Calculated properties

ZnMg<sub>2</sub>N<sub>2</sub> in I4/mmm, tetragonal by GGA-PBEsol => lowest zone-center optical phonon frequency (negative if imaginary) 161.0 cm⁻¹
Zn<sub>5</sub>Be<sub>2</sub>S<sub>4</sub>Se<sub>3</sub> in R3m, rhombohedral by r²SCAN => lowest zone-center optical phonon frequency (negative if imaginary) 35.92 cm⁻¹, orientation-averaged phonon thermal conductivity at 300 K 10.68 W m-1 K-1, basal-plane (⊥ c) lattice thermal conductivity at T = 300 K 12.33 W m-1 K-1, c-axis lattice thermal conductivity at 300 K 7.358 W m-1 K-1, isotropic average of the lattice thermal conductivity tensor at 300 K in the absence of isotopic disorder 11.13 W m-1 K-1
Ga<sub>7</sub>As<sub>4</sub>Sb<sub>3</sub> in R3, rhombohedral by GGA-PBEsol => lowest zone-center optical phonon frequency (negative if imaginary) 64.37 cm⁻¹
AlIr<sub>2</sub>VY in I-4m2, tetragonal by r²SCAN => lowest zone-center optical phonon frequency (negative if imaginary) 109.7 cm⁻¹